Simulation summary

With MACE-MPA-0 (machine-learned potential), we obtain for CdZnMg2O4 (C2/m, #12) a unit cell volume of 172.3 Å³ and a number of formula units Z of 2. Calculations on CoLu4Ge12 (Im-3m, #229) with PBE yield a unit cell volume (Z = 2) of 648.0 Å³ and a volume per atom of 19.06 Å³. Calculations on SnInPt (F-43m, #216) with r2SCAN yield a unit cell volume of 265.7 Å³ and a number of atoms in the cell of 12. With B3LYP, we obtain for FeB-type LaSi (Pnma) a unit cell volume (Z = 4) of 213.8 Å³. Calculations on ZrHf2Lu (Pmm2, #25) with SCAN yield a unit cell volume of 92.64 Å³ and a number of formula units Z of 1. Calculations on NaLiNb2O6 (R3) with PET-OMAD-S (machine-learned potential) yield a unit cell volume (hexagonal axes) of 341.7 Å³ and a number of formula units Z of 3. With r2SCAN+rVV10, we obtain for Bi2SnS2Te2 (R3m, #160) a unit cell volume (hexagonal axes) of 624.4 Å³ and a number of formula units Z of 3. Calculations on BiTi2As (R-3m, #166) with PET-MAD-S 1.6 (machine-learned potential) yield a unit cell volume (hexagonal axes, Z = 3) of 241.4 Å³. With r2SCAN+U, we obtain for CoSiF6 (C2/m) a unit cell volume (16 atoms) of 188.6 Å³. Calculations on AlB2N3 (Cmc21, #36) with optB88-vdW yield a unit cell volume of 175.6 Å³, a number of atoms in the cell of 24 and a volume per atom of 7.318 Å³. With PBE, we obtain for Pt3AcGe2 (P6/mmm, #191) a unit cell volume of 118.3 Å³ and a number of atoms in the cell of 6. With r2SCAN+rVV10, we obtain for Re2Zn4Te3O20 (P-3, #147) a unit cell volume of 360.8 Å³, a number of atoms in the cell of 29 and a volume per atom of 12.44 Å³. Calculations on B4NAsSb2 (R3m, #160) with MACE-MPA-0 (machine-learned potential) yield a unit cell volume (hexagonal axes, Z = 3) of 346.2 Å³. Calculations on Ba2Nb2TeO10 (Pbca) with r2SCANh yield a unit cell volume (Z = 4) of 898.2 Å³. With MS-B86bl, we obtain for CuAuCo (P3m1, #156) a unit cell volume (3 atoms) of 41.29 Å³ and a volume per atom of 13.76 Å³. With PBE, we obtain for B2 ZnY a unit cell volume (Z = 1) of 45.80 Å³. Calculations on Cu2Pd5Si (Pbam, #55) with r2SCAN yield a unit cell volume of 219.0 Å³, a number of atoms in the cell of 16 and a volume per atom of 13.69 Å³. Calculations on Mg2MoO5 (Cmcm) with r2SCAN yield a unit cell volume (32 atoms) of 377.7 Å³. Calculations on Ta3Ni2Pt3Co (Imm2, #44) with MACE-MPA-0 (machine-learned potential) yield a unit cell volume of 277.0 Å³ and a number of formula units Z of 2. Calculations on SrTe2 (I4/mcm, #140) with r2SCAN+rVV10 yield a unit cell volume of 413.5 Å³ and a number of atoms in the cell of 12. With r2SCAN, we obtain for SnScAgO4 (I-4, #82) a unit cell volume of 251.2 Å³ and a number of atoms in the cell of 14. With SevenNet-0 (machine-learned potential), we obtain for SnTlCsF6 (P3m1, #156) a unit cell volume of 188.3 Å³ and a number of atoms in the cell of 9. With r2SCAN, we obtain for CuGe4 (P3121) a unit cell volume of 269.9 Å³ and a number of atoms in the cell of 15. With r2SCAN+U, we obtain for CaMn2AsO4 (C2) a unit cell volume (32 atoms) of 433.3 Å³.